Simulation summary

Zn2Fe3RhO8 (R-3m), (01-12) surface, ending in half a plane of Zn over 2 O, from the bulk band edges by r2SCAN+U → CBM depth below vacuum 3.9 eV